Computed values

[r2SCAN+U+rVV10] VSiF7 (Immm) (remark: the magnetic order is undecided): net magnetic moment = 0.22 μB/atom